Calculated properties

Ba₂ScAlTe₅ (Cmc2₁, orthorhombic), absolute temperature 600 K | r²SCAN+rVV10 | frequency ω at which the normalized cumulative κL reaches 50%: 33 1/cm | frequency ω at which the normalized cumulative κL reaches 90%: 95 1/cm